{"formula": "LiNiFeF6 (lithium nickel iron fluoride)", "sg": "P42nm", "xc": "r2SCAN+U", "volume of the conventional unit cell (Z = 2) [Å³]": 195.5}
{"formula": "PaC", "sg": "I41md", "xc": "r2SCAN", "volume of the conventional unit cell (8 atoms) [Å³]": 128.2, "volume per atom [Å³]": 16.02}
{"formula": "MgAgZnSb (magnesium silver zinc antimonide)", "sg": "F-43m", "xc": "SevenNet-l3i5 (machine-learned potential)", "volume of the conventional unit cell [Å³]": 341.6, "number of formula units Z": 4}
{"formula": "Pt2Ni8Ga", "sg": "C2/m", "xc": "r2SCAN", "volume of the conventional unit cell (22 atoms) [Å³]": 257.6}
{"formula": "K2GeTeO6", "sg": "R3", "xc": "r2SCAN+rVV10", "volume of the conventional unit cell (hexagonal axes, Z = 3) [Å³]": 421.2}
{"formula": "Mg14NiSn16SiP32", "sg": "P1", "xc": "r2SCANh", "volume of the conventional unit cell (64 atoms) [Å³]": 1556, "volume per atom [Å³]": 24.31}
{"formula": "ZrCoNi intermetallic", "sg": "Cmcm", "xc": "optB88-vdW", "volume of the conventional unit cell (12 atoms) [Å³]": 170.1}
{"formula": "TlAlO2 (thallium aluminum oxide)", "sg": "Fd-3m", "xc": "r2SCAN", "volume of the conventional unit cell [Å³]": 511.4, "number of formula units Z": 8}
{"formula": "NaBe2AlSe4", "sg": "I-4", "xc": "HSE06", "volume of the conventional unit cell (16 atoms) [Å³]": 338.9, "volume per atom [Å³]": 21.18}
{"formula": "Ba3PdAg2 intermetallic", "sg": "Pnma", "xc": "r2SCAN", "volume of the conventional unit cell [Å³]": 847.4, "number of formula units Z": 4}
{"formula": "ZrWTa2C4 (zirconium tungsten tantalum carbide)", "sg": "P-1", "xc": "PBEsol", "remark": "doubtful: it relaxed to a cell whose proportions differ from the given one's by over 8%", "volume of the conventional unit cell [Å³]": 88.88, "number of formula units Z": 1}
{"formula": "KLaSnRuO6", "sg": "F-43m", "xc": "PBEsol", "volume of the conventional unit cell [Å³]": 504.4, "number of atoms in the cell": 40}
{"formula": "ordered Hf0.5Zr0.25Ti0.25O2", "sg": "Pm", "xc": "PET-MAD-S 1.6 (machine-learned potential)", "volume of the conventional unit cell [Å³]": 135.2, "number of atoms in the cell": 12}
{"formula": "CaY2Ge4O12", "sg": "Cmme", "xc": "r2SCAN", "volume of the conventional unit cell (Z = 4) [Å³]": 1018}
{"formula": "Ta2WRu intermetallic", "sg": "Fm-3m", "xc": "rSCAN", "volume of the conventional unit cell [Å³]": 259.3, "number of atoms in the cell": 16}
{"formula": "CaGe2O5", "sg": "Cmce", "xc": "r2SCAN", "volume of the conventional unit cell [Å³]": 698.9, "number of atoms in the cell": 64, "volume per atom [Å³]": 10.92}